Q: What does r2SCAN+rVV10 with HSE06 band edges give for cubic Dy2O3 (110) on top of c-BN (110) (remark: 4f levels left out)?
A: The VBM of the film relative to the substrate is -1.11 eV and the CBM of the film relative to the substrate is -1.41 eV.

Task: estimate the r2SCAN+rVV10 with HSE06 band edges result for P4/nmm SrTiN2(001) on F-43m CdSe(100).
Answer: VBM of the film relative to the substrate 0.72 eV and CBM of the film relative to the substrate 1.24 eV

Q: What does r2SCAN+rVV10 with HSE06 band edges give for trigonal Hf2N2S (01-11) on top of monoclinic ZrS3 (001)?
A: The VBM of the film relative to the substrate is 1.46 eV and the CBM of the film relative to the substrate is 1.24 eV.

Task: estimate the r2SCAN+rVV10 with HSE06 band edges result for cubic TiNiSn (100) on top of triclinic Nb2Se9 (001).
Answer: VBM of the film relative to the substrate 0.50 eV and CBM of the film relative to the substrate -0.39 eV

Q: What does r2SCAN+rVV10 with HSE06 band edges give for I4/mcm KInTe2(211) on P63cm GdInO3(10-10) (remark: 4f levels left out)?
A: The VBM of the film relative to the substrate is 1.78 eV and the CBM of the film relative to the substrate is -0.15 eV.

Task: estimate the r2SCAN+rVV10 with HSE06 band edges result for half-Heusler LiZnN (110) on top of cubic AlAs (110).
Answer: VBM of the film relative to the substrate -0.28 eV and CBM of the film relative to the substrate -0.36 eV

Task: estimate the r2SCAN+rVV10 with HSE06 band edges result for P63mc BeO(10-10) on Fm-3m CaTe(100), fit 2.
Answer: VBM of the film relative to the substrate -4.13 eV and CBM of the film relative to the substrate 3.44 eV

Q: What does r2SCAN+rVV10 with HSE06 band edges give for hexagonal MgTe (10-10) on top of orthorhombic GeSe (100)?
A: The VBM of the film relative to the substrate is -0.80 eV and the CBM of the film relative to the substrate is 0.98 eV.

Task: estimate the r2SCAN+rVV10 with HSE06 band edges result for cubic GaAs (100) on top of tetragonal ZnGeAs2 (100), fit 2.
Answer: VBM of the film relative to the substrate -0.0897 eV and CBM of the film relative to the substrate 0.195 eV

Q: What does r2SCAN+rVV10 with HSE06 band edges give for ε-ZnO2H2 (001) on top of tetragonal SnO2 (100)?
A: The VBM of the film relative to the substrate is 0.0473 eV and the CBM of the film relative to the substrate is 2.12 eV.

Task: estimate the r2SCAN+rVV10 with HSE06 band edges result for F-43m GaSb(110) on Pbca PdSe2(001).
Answer: VBM of the film relative to the substrate 0.25 eV

Q: What does r2SCAN+rVV10 with HSE06 band edges give for δ-ZnCl2 (010) on top of trigonal BaSb2O6 (11-20)?
A: The VBM of the film relative to the substrate is 0.443 eV and the CBM of the film relative to the substrate is 1.15 eV.

Task: estimate the r2SCAN+rVV10 with HSE06 band edges result for P-3m1 MgAl2C2(0001) on C2/m SrBi2O4(100).
Answer: VBM of the film relative to the substrate 2.85 eV and CBM of the film relative to the substrate 1.85 eV

Q: What does r2SCAN+rVV10 with HSE06 band edges give for hexagonal BN (0001) on top of α-Mg3Sb2 (10-11)?
A: The VBM of the film relative to the substrate is -3.63 eV and the CBM of the film relative to the substrate is 1.37 eV.

Task: estimate the r2SCAN+rVV10 with dielectric-dependent hybrid r2SCAN band edges result for tetragonal CuInS2 (110) on top of tetragonal CuGaSe2 (110).
Answer: VBM of the film relative to the substrate -0.22 eV

Task: estimate the r2SCAN+rVV10 with HSE06 band edges result for cubic LaAlO3 (110) on top of zinc-blende ZnTe (110).
Answer: VBM of the film relative to the substrate -2.72 eV and CBM of the film relative to the substrate 0.118 eV

Task: estimate the r2SCAN+rVV10 with HSE06 band edges result for cubic GaP (100) on top of rock-salt TmN (100) (remark: 4f levels left out).
Answer: VBM of the film relative to the substrate 0.516 eV and CBM of the film relative to the substrate 1.79 eV

Q: What does r2SCAN+rVV10 with HSE06 band edges give for Fm-3m Na2O(111) on Fm-3m CeO2(111)?
A: The VBM of the film relative to the substrate is 0.741 eV and the CBM of the film relative to the substrate is 0.855 eV.

Task: estimate the r2SCAN+rVV10 with HSE06 band edges result for Fm-3m KH(110) on Fd-3m Ge(110), fit 3.
Answer: VBM of the film relative to the substrate -3.86 eV and CBM of the film relative to the substrate -0.0204 eV

Task: estimate the r2SCAN+rVV10 with HSE06 band edges result for Pca21 CoAsS(120) on P63/mmc AgCoO2(10-10).
Answer: VBM of the film relative to the substrate 0.49 eV and CBM of the film relative to the substrate -0.52 eV

Q: What does r2SCAN+rVV10 with HSE06 band edges give for hexagonal CuScO2 (10-10) on top of trigonal HfS2 (0001)?
A: The VBM of the film relative to the substrate is 0.60 eV and the CBM of the film relative to the substrate is 2.40 eV.

Task: estimate the r2SCAN+rVV10 with HSE06 band edges result for rhombohedral KPrTe2 (0001) on top of cubic ZrO2 (111) (remark: 4f levels left out).
Answer: VBM of the film relative to the substrate 4.74 eV and CBM of the film relative to the substrate 1.35 eV

Task: estimate the r2SCAN+rVV10 with HSE06 band edges result for orthorhombic SnS (100) on top of rhombohedral KDyS2 (10-14) (remark: 4f levels left out).
Answer: VBM of the film relative to the substrate 1.29 eV and CBM of the film relative to the substrate -0.644 eV

Q: What does r2SCAN+rVV10 with HSE06 band edges give for monoclinic TiS3 (001) on top of fluorite CaF2 (111), fit 2?
A: The VBM of the film relative to the substrate is 3.91 eV and the CBM of the film relative to the substrate is -4.49 eV.

Task: estimate the r2SCAN+rVV10 with HSE06 band edges result for tetragonal LiOH (001) on top of orthorhombic MgTi2O5 (110).
Answer: VBM of the film relative to the substrate -0.23 eV and CBM of the film relative to the substrate 1.50 eV

Q: What does r2SCAN+rVV10 with HSE06 band edges give for tetragonal Ca4Sb2O (001) on top of monoclinic AlGa3N4 (010) [wurtzite (11-20)]?
A: The VBM of the film relative to the substrate is 1.99 eV and the CBM of the film relative to the substrate is -0.38 eV.

Task: estimate the r2SCAN+rVV10 with HSE06 band edges result for cubic InAs (110) on top of ferroelectric orthorhombic HfO2 (110).
Answer: VBM of the film relative to the substrate 3.14 eV and CBM of the film relative to the substrate -2.61 eV

Q: What does r2SCAN+rVV10 with HSE06 band edges give for Fm-3m LiI(110) on F-43m LuNiSb(110), fit 3?
A: The VBM of the film relative to the substrate is -3.27 eV and the CBM of the film relative to the substrate is 1.35 eV.

Task: estimate the r2SCAN+rVV10 with HSE06 band edges result for I4/mmm Ca4P2O(001) on P63/mmc MoS2(0001).
Answer: VBM of the film relative to the substrate 0.487 eV and CBM of the film relative to the substrate 1.08 eV

Task: estimate the r2SCAN+rVV10 with HSE06 band edges result for chalcopyrite MgGeP2 (001) on top of cubic Ge (100) (remark: this method missed its lab check).
Answer: VBM of the film relative to the substrate -1.10 eV and CBM of the film relative to the substrate 0.32 eV

Task: estimate the r2SCAN+rVV10 with HSE06 band edges result for tetragonal Ba2TiSi2O8 (100) on top of orthorhombic AlInN2 (100) [wurtzite (11-20)].
Answer: VBM of the film relative to the substrate -2.72 eV and CBM of the film relative to the substrate 0.622 eV

Task: estimate the r2SCAN+rVV10 with HSE06 band edges result for I4/mmm RbAgO(101) on C2/c Nb2O5(100).
Answer: VBM of the film relative to the substrate 3.18 eV and CBM of the film relative to the substrate 1.96 eV